Q: What does r2SCAN+rVV10 give for TaCu2LiSe4 (P-42m)?
A: The mh (∥ ab) is 0.54 m₀.

Task: estimate the DD-RSH-CAM result for Mg-site vanadium in MgCu2SiSe2S2 (Fmm2).
Answer: donor level (+1/0) below Ec 2.56 eV

Task: estimate the r²SCAN result for Au5Hf3 (P4/mmm).
Answer: volume-normalized absorption cross section of a small nanosphere in water (400–700 nm) 14 μm²/μm³ and volume-normalized absorption cross section of a small nanosphere in water (700–1350 nm) 5.1 μm²/μm³

Q: What does r²SCAN give for a (001) slab of SnMg3Cs2P4 (Ibam)?
A: The surface energy per unit area is 0.3 J/m².

Q: What does r2SCAN+rVV10 give for Ba4AsOTe (Cmcm)?
A: The bare Drude plasma energy is 2.03 eV, the lowest principal unscreened plasma frequency is 1.48 eV, the energy of the lowest plasmon mode is 1.34 eV, the optical transparency window width ΔE above the plasmon is 0.00 eV, the αs (opaque sample) is 74 % and the visible transmittance T_vis at a film thickness of 10 nm is 68 %.

Task: estimate the LDA result for Al2Ga2NP3 (Cm) (remark: doubtful: the gap is so narrow that the bands may be inverted).
Answer: hole effective mass (harmonic mean over directions) 0.249 m₀

Task: estimate the r2SCAN+U result for Al2MnCoBa2F14 (C2/c).
Answer: nearest-neighbour bond length d(Al–F) 1.78 Å, nearest-neighbour bond length d(Co–F) 2.01 Å, nearest-neighbour bond length d(Mn–F) 2.08 Å and nearest-neighbour bond length d(Ba–F) 2.70 Å

Q: What does r²SCAN give for PtSiS (Pca21)?
A: The lowest q = 0 optical phonon frequency ν_opt (minus sign if imaginary) is 119.2 cm^-1, the relative permittivity εr (electronic contribution, averaged over directions) is 13.57 and the directionally averaged long-wavelength refractive index is 3.683.

Task: estimate the r²SCAN result for ordered Hg0.25Cd0.75S0.25Te0.75 (P3m1).
Answer: lowest q = 0 optical phonon frequency ν_opt (minus sign if imaginary) 19.21 cm^-1

Q: What does r²SCAN give for Co8Mn (I4/mmm)?
A: The bare Drude plasma energy is 6.28 eV, the lowest principal unscreened plasma frequency is 6.14 eV, the energy of the lowest plasmon mode is 12.03 eV, the plasmonic quality factor −ε1/ε2 at 633 nm is 0.38, the αs (opaque sample) is 33 % and the visible transmittance T_vis at a film thickness of 10 nm is 21 %.

Task: estimate the r²SCAN result for Pt2Ni2ZrHf2As4 (Pm).
Answer: Fermi-level density of states g(EF) in the presence of SOC 0.22 per eV per atom

Task: estimate the PBEsol result for Ni2LaB2C (I4/mmm) (lattice parameters set to LaIr2B2C values).
Answer: lowest q = 0 optical phonon frequency ν_opt (minus sign if imaginary) 115.0 cm^-1